Crystal & Space group & Method & Result \\
\hline
FrZnSbTe$_{3}$ & #63 & r²SCAN+rVV10 & shortest Zn–Te bond length 2.64 Å; shortest Sb–Te bond length 3.03 Å; shortest Fr–Te bond length 3.92 Å \\
CaAgMnCl6 & P-31c & r²SCAN+U & shortest Mn–Cl bond length 2.46 Å; shortest Ag–Cl bond length 2.68 Å; shortest Ca–Cl bond length 2.73 Å \\
LiCrSnS$_{4}$ & #74 & DFT-r2SCAN & shortest Li–S bond length 2.40 Å; shortest Cr–S bond length 2.43 Å; shortest Sn–S bond length 2.54 Å \\
Nb$_{3}$Sb(PO$_{4}$)$_{6}$ & #146 & DFT-r2SCAN & shortest P–O bond length 1.49 Å; shortest Nb–O bond length 1.94 Å; shortest Sb–O bond length 2.19 Å \\
Ba$_{4}$GeSeBr$_{2}$ & #10 & r²SCAN+rVV10 & shortest Ba–Ge bond length 3.19 Å; shortest Ba–Se bond length 3.29 Å; shortest Ba–Br bond length 3.44 Å \\
CuSnP2 & I-42d & DFT-r2SCAN & shortest Cu–P bond length 2.26 Å; shortest Sn–P bond length 2.54 Å \\
LaScAu$_{2}$Ga$_{2}$ & #164 & DFT-r2SCAN & shortest Au–Ga bond length 2.58 Å; shortest Sc–Au bond length 2.97 Å; shortest La–Ga bond length 3.37 Å \\
Gd$_{2}$MoO$_{6}$ & #121 & DFT-r2SCAN & shortest Mo–O bond length 1.76 Å; shortest Gd–O bond length 2.31 Å \\
Mg$_{2}$FeRuGe$_{2}$ & #72 & DFT-r2SCAN & shortest Fe–Ge bond length 2.49 Å; shortest Ru–Ge bond length 2.49 Å; shortest Mg–Ge bond length 2.76 Å \\
CaHfSe$_{3}$ & #194 & r²SCAN+rVV10 & shortest Hf–Se bond length 2.64 Å; shortest Ca–Se bond length 3.48 Å \\
Ca$_{2}$CeZrP$_{4}$ & #10 & DFT-r2SCAN & shortest Zr–P bond length 2.69 Å; shortest Ce–P bond length 2.80 Å; shortest Ca–P bond length 2.88 Å \\
In$_{2}$TeSe & #99 & r²SCAN+rVV10 & shortest In–Se bond length 2.79 Å; shortest In–Te bond length 3.01 Å \\
Ho$_{4}$FeGa$_{12}$ & #229 & DFT-r2SCAN & shortest Fe–Ga bond length 2.46 Å; distance between nearest gallium atoms 2.78 Å; shortest Ho–Ga bond length 3.01 Å \\
Li$_{2}$AgIBr$_{2}$ & #36 & r²SCAN+rVV10 & shortest Li–Br bond length 2.50 Å; shortest Ag–Br bond length 2.72 Å; shortest Li–I bond length 2.75 Å \\
TaW & #74 & DFT-r2SCAN & distance between nearest tungsten atoms 2.73 Å; shortest Ta–W bond length 2.78 Å \\
Cs$_{2}$KTl$_{3}$F$_{6}$ & #12 & DFT-r2SCAN & shortest K–F bond length 2.54 Å; shortest Tl–F bond length 2.55 Å; shortest Cs–F bond length 2.92 Å \\